Simulation summary

| Compound | Space group | Functional | Result |
|---|---|---|---|
| FeRhPd | P4/nmm | MACE-MPA-0 (machine-learned potential) | unit cell volume 84.79 Å³; number of formula units Z 2 |
| AgTaMoS4 | Cmcm | r²SCAN | unit cell volume 1089 Å³; number of atoms in the cell 56 |
| InPSe2S2 | C2 | r2SCAN+rVV10 | unit cell volume 311.3 Å³; number of formula units Z 2; volume per atom 25.94 Å³ |
| Pt8GeSi7 | Pm | r²SCAN | unit cell volume 244.2 Å³; number of formula units Z 1; volume per atom 15.26 Å³ |
| ZrMnAl | Amm2 | r²SCAN | unit cell volume (24 atoms) 414.2 Å³; volume per atom 17.26 Å³ |
| K8Sr2Re3O12(AsO4)3 | P3 | HSE | unit cell volume 777.6 Å³; number of atoms in the cell 40 |
| Mg2Zn4S3Te3 | Cm | r²SCAN | unit cell volume (Z = 2) 605.0 Å³ |
| PdCo3 | R-3m | MACE-MPA-0 (machine-learned potential) | unit cell volume (hexagonal axes) 146.6 Å³; number of atoms in the cell 12 |
| Zr2NiP | P21/m | r²SCAN | unit cell volume 133.6 Å³; number of formula units Z 2; volume per atom 16.70 Å³ |
| Ti4C3O | Cmmm | optPBE-vdW | unit cell volume 163.1 Å³; number of atoms in the cell 16 |
| GeSeS | I212121 | r²SCAN | unit cell volume 315.1 Å³; number of atoms in the cell 12 |
| Al3P2As | Cm | GFN1-xTB (tight binding) | unit cell volume 514.5 Å³; number of formula units Z 4 |
| NiFeS2 | P-4m2 | rVV10 | unit cell volume 67.77 Å³; number of atoms in the cell 4 |
| SrPb5Te6 | P-31m | GGA-PBEsol | unit cell volume 411.4 Å³; number of atoms in the cell 12; volume per atom 34.28 Å³ |
| CsRbLi2ZrSe4 | P2 | r2SCAN+D3(BJ) | unit cell volume 272.8 Å³; number of atoms in the cell 9 |
| InAl4BiSb4 | Cm | HSE | unit cell volume (20 atoms) 618.2 Å³ |
| CsLiTa2O6 | Amm2 | MACE-MPA-0 (machine-learned potential) | unit cell volume 274.3 Å³; number of formula units Z 2; volume per atom 13.71 Å³ |
| Fe2Co3 | R-3m | PET-OMat-S (machine-learned potential) | unit cell volume (hexagonal axes) 170.1 Å³; number of atoms in the cell 15 |
| Ga3AlBN5 | R3m | r²SCAN | unit cell volume (hexagonal axes, 30 atoms) 304.2 Å³ |
| HfNbN2 | P-6m2 | GGA-PBE | unit cell volume (4 atoms) 44.79 Å³ |
| CSi4 | Imm2 | GGA-PBEsol | unit cell volume 309.0 Å³; number of formula units Z 4 |
| Pt2GeSi | Pmn21 | r²SCAN | unit cell volume (8 atoms) 125.9 Å³ |
| BaPtBi | C2/m | r2SCAN+rVV10 | unit cell volume (Z = 4) 369.1 Å³ |
| ZrIrCuAl | F-43m | GGA-PBEsol | unit cell volume 244.9 Å³; number of formula units Z 4; volume per atom 15.31 Å³ |
| AgSF6 | Fm-3m | PET-MAD-S 1.6 (machine-learned potential) | unit cell volume 540.5 Å³; number of atoms in the cell 32 |
| Ca3Tl4Al2 | C2/m | PET-MAD-S 1.6 (machine-learned potential) | unit cell volume (18 atoms) 475.2 Å³; volume per atom 26.40 Å³ |
| Sn5MgS4Te2 | P3m1 | GGA-PBEsol | unit cell volume 391.0 Å³; number of formula units Z 1; volume per atom 32.58 Å³ |
| W2VN3 | P-6m2 | PET-OMat-S (machine-learned potential) | unit cell volume (Z = 1) 59.06 Å³ |
| rock-salt GdAs | - | PBE0 | unit cell volume 204.5 Å³; number of formula units Z 4 |
| Nb3V2GeSi2 | Cmcm | r²SCAN | unit cell volume (32 atoms) 478.1 Å³ |
| Ta2C | P63/mmc | r²SCAN | unit cell volume (6 atoms) 84.84 Å³ |
| Ti2FeCoPt2Al2 | P-4m2 | r²SCAN | unit cell volume (8 atoms) 111.6 Å³ |